When B2 CoGa (Pm-3m) is calculated with DFT (PBEsol), the Debye temperature ΘD from the average sound velocity is 419.8 K.